DFT results

We ran r2SCAN+rVV10 on Fm-3m NdTe(100) on P63/mmc MoSe2(0001) (remark: this method failed a lab check: work of separation) and found that its separation work is 0.49 J/m^2. We ran r2SCAN+rVV10 on Ge<sub>4</sub>As<sub>2</sub>Te<sub>7</sub>(0001) grown on CuInSe<sub>2</sub>(101) and found that its separation work is 0.284 J/m^2, its minimum atom–atom distance between film and substrate is 2.57 Å and its dipole-induced potential shift at the interface is -0.546 eV. When Ta<sub>2</sub>N(0001) grown on Ru(0001) is calculated with r2SCAN+rVV10, the separation work is 6.34 J/m^2, the minimum atom–atom distance between film and substrate is 2.47 Å and the contact potential difference Φ(film) − Φ(substrate) is -0.256 eV. We ran r2SCAN+rVV10 on the Rh(111)–CaTiO<sub>3</sub>(001) interface (remark: this method failed a lab check: a work of adhesion's change between two substrates) and found that its ideal work of separation (W<sub>sep</sub>) is 1.24 J/m^2, its min(W<sub>sep</sub>, 2γ_metal) is 1.24 J/m^2 and its contact angle (CA) is 122 deg. We ran r2SCAN+rVV10 on Pm-3m LaSn3(100) on P213 RuGe(100) (remark: this method failed a lab check: work of separation) and found that its separation work is 2.75 J/m^2. When ScB<sub>2</sub>(0001) grown on rhombohedral MoS<sub>2</sub>(0001) is calculated with r2SCAN+rVV10 (remark: this method failed a lab check: work of separation), the separation work is 2.87 J/m^2. When the Pt(001)–Y<sub>2</sub>Si<sub>2</sub>O<sub>7</sub>(110) interface is calculated with r2SCAN+rVV10 (remark: this method failed a lab check: a work of adhesion's change between two substrates), the ideal work of separation (W<sub>sep</sub>) is 1.17 J/m^2, the min(W<sub>sep</sub>, 2γ_metal) is 1.17 J/m^2 and the contact angle (CA) is 122 deg. When Fm-3m Rh(110) on P-1 Mg2V2O7(001) is calculated with r2SCAN+rVV10 (remark: this method failed a lab check: work of separation), the separation work is 1.20 J/m^2. When LuPd(110) grown on MoN(10-10) is calculated with r2SCAN+rVV10, the separation work is 3.03 J/m^2, the minimum atom–atom distance between film and substrate is 2.09 Å and the contact potential difference Φ(film) − Φ(substrate) is -0.871 eV. When Nb<sub>3</sub>B<sub>4</sub>(001) grown on Al(111), coincidence cell 2 is calculated with r2SCAN+rVV10, the separation work is 3.62 J/m^2, the minimum atom–atom distance between film and substrate is 2.51 Å and the contact potential difference Φ(film) − Φ(substrate) is 0.0242 eV. When Fddd TiSi2(010) on P-3m1 Ba5Ta4O15(0001) is calculated with r2SCAN+rVV10 (remark: this method failed a lab check: work of separation), the separation work is 0.83 J/m^2. We ran r2SCAN+rVV10 on P6/mmm VB2(10-11) on P63/mmc Ti2AlN(0001) and found that its separation work is 5.00 J/m^2, its minimum atom–atom distance between film and substrate is 2.20 Å and its contact potential difference Φ(film) − Φ(substrate) is -0.150 eV. When Na(100) grown on LaBi(100) is calculated with r2SCAN+rVV10, the separation work is 0.530 J/m^2, the minimum atom–atom distance between film and substrate is 3.01 Å and the contact potential difference Φ(film) − Φ(substrate) is -1.10 eV. We ran r2SCAN+rVV10 on NbRuSb(110) grown on Y<sub>3</sub>TaO<sub>7</sub>(100) and found that its separation work is 1.36 J/m^2, its minimum atom–atom distance between film and substrate is 1.93 Å and its dipole-induced potential shift at the interface is 2.16 eV. When Sr3SiO5 (101)/Cs2PtCl6 (111) is calculated with r2SCAN+rVV10, the separation work is 0.61 J/m^2, the minimum atom–atom distance between film and substrate is 2.76 Å and the dipole-induced potential shift at the interface is -0.11 eV. When SiB<sub>3</sub>(110) grown on Ag<sub>2</sub>ZnSiS<sub>4</sub>(010) is calculated with r2SCAN+rVV10, the separation work is 1.83 J/m^2, the minimum atom–atom distance between film and substrate is 1.89 Å and the dipole-induced potential shift at the interface is -0.43 eV. When Fm-3m PrN(100) on I41/a CaMoO4(001) is calculated with r2SCAN+rVV10, the separation work is 0.81 J/m^2, the minimum atom–atom distance between film and substrate is 2.59 Å and the dipole-induced potential shift at the interface is -0.46 eV. When NaBr(100) grown on Ge(100) is calculated with r2SCAN+rVV10, the separation work is 0.363 J/m^2, the minimum atom–atom distance between film and substrate is 3.08 Å and the dipole-induced potential shift at the interface is -1.03 eV. We ran r2SCAN+rVV10 on bcc W(110) grown on cubic TaN(100), coincidence cell 2 and found that its separation work is 3.89 J/m^2, its minimum atom–atom distance between film and substrate is 2.31 Å and its contact potential difference Φ(film) − Φ(substrate) is 1.95 eV. We ran r2SCAN+rVV10 on Ag<sub>3</sub>Sn(100) grown on Mg<sub>2</sub>Sn(110) (remark: this method failed a lab check: work of separation) and found that its separation work is 1.32 J/m^2. When Xe(100) grown on FeGa<sub>3</sub>(001) is calculated with r2SCAN+rVV10, the separation work is 0.161 J/m^2, the minimum atom–atom distance between film and substrate is 3.79 Å and the dipole-induced potential shift at the interface is -0.295 eV. We ran r2SCAN+rVV10 on Cu<sub>2</sub>MgSiS<sub>4</sub>(010) grown on CdZnTe<sub>2</sub>(100) [zincblende (110)] and found that its separation work is 0.491 J/m^2, its minimum atom–atom distance between film and substrate is 2.63 Å and its dipole-induced potential shift at the interface is -0.00388 eV. When Pt(100) grown on PrSF(001), coincidence cell 2 is calculated with r2SCAN+rVV10 (remark: this method failed a lab check: work of separation), the separation work is 2.14 J/m^2. We ran r2SCAN+rVV10 on HgCdTe<sub>2</sub>(001) [zincblende (100)] grown on PbPo(100) and found that its separation work is 0.471 J/m^2, its minimum atom–atom distance between film and substrate is 3.35 Å and its dipole-induced potential shift at the interface is 0.0810 eV. When the Al(111)–C49-structured TiSi<sub>2</sub>(001) interface is calculated with r2SCAN+rVV10, the ideal work of separation (W<sub>sep</sub>) is 2.18 J/m^2, the min(W<sub>sep</sub>, 2γ_metal) is 2.06 J/m^2, the contact angle (CA) is 0 deg and the interface spacing is 2.07 Å. We ran r2SCAN+rVV10 on Te<sub>2</sub>SO<sub>7</sub>(010) grown on tetragonal GeO<sub>2</sub>(100) and found that its separation work is 0.25 J/m^2, its minimum atom–atom distance between film and substrate is 2.20 Å and its dipole-induced potential shift at the interface is -1.30 eV. When InAs(110) grown on CuGaS<sub>2</sub>(110) is calculated with r2SCAN+rVV10, the separation work is 0.526 J/m^2, the minimum atom–atom distance between film and substrate is 2.51 Å and the dipole-induced potential shift at the interface is -0.668 eV. When Fm-3m NbN(100) on Pm-3m SrTl(100) is calculated with r2SCAN+rVV10, the separation work is 1.25 J/m^2, the minimum atom–atom distance between film and substrate is 2.63 Å and the contact potential difference Φ(film) − Φ(substrate) is -0.956 eV. When the Sr(111)–HfN(001) interface is calculated with r2SCAN+rVV10, the ideal work of separation (W<sub>sep</sub>) is 1.07 J/m^2, the min(W<sub>sep</sub>, 2γ_metal) is 0.86 J/m^2, the contact angle (CA) is 0 deg and the interface spacing is 2.89 Å. We ran r2SCAN+rVV10 on Ia-3 Gd2O3(110) on Fm-3m PbSe(110) and found that its separation work is 0.80 J/m^2, its minimum atom–atom distance between film and substrate is 2.25 Å and its dipole-induced potential shift at the interface is -1.27 eV. When hexagonal MoS<sub>2</sub>(0001) grown on Cr<sub>2</sub>O<sub>3</sub>(0001) is calculated with r2SCAN+rVV10, the separation work is 0.58 J/m^2, the minimum atom–atom distance between film and substrate is 2.52 Å and the dipole-induced potential shift at the interface is 0.40 eV. When Pd<sub>2</sub>Si(0001) grown on hexagonal C(0001) is calculated with r2SCAN+rVV10, the separation work is 0.535 J/m^2, the minimum atom–atom distance between film and substrate is 3.02 Å and the contact potential difference Φ(film) − Φ(substrate) is 0.238 eV.